According to r2SCAN+rVV10 shifted to the HSE06 gap, triclinic C₁₆H₂₀Mo₆N₆O₂₂Zn (P-1) has a n(0) of 2.03, an electronic dielectric constant of 4.11, a n at 589 nm of 2.11, an optical birefringence (λ → ∞) of 0.264, a Δn(589 nm) of 0.308 and an Abbe number (ν_d) of 17. According to r2SCAN+rVV10 shifted to the HSE06 gap, monoclinic Na₂Tl₃AgCl₆ (C2/m) has a n(0) of 1.97, an electronic dielectric constant of 3.89, a n at 589 nm of 2.04, an optical birefringence (λ → ∞) of 0.057, a Δn(589 nm) of 0.067 and an Abbe number (ν_d) of 20. At the r2SCAN shifted to the HSE06 gap level, triclinic Ag₂Zn₂Mo₃O₁₂ (P1) shows a n(0) of 2.08, an electronic dielectric constant of 4.33, a n at 589 nm of 2.15, an optical birefringence (λ → ∞) of 0.033, a Δn(589 nm) of 0.040 and an Abbe number (ν_d) of 22. At the r2SCAN shifted to the HSE06 gap level, monoclinic BaNd₂Mo₄O₁₆ (C2/c) shows a n(0) of 2.06, an electronic dielectric constant of 4.23, a n at 589 nm of 2.11, an optical birefringence (λ → ∞) of 0.020, a Δn(589 nm) of 0.022 and an Abbe number (ν_d) of 29.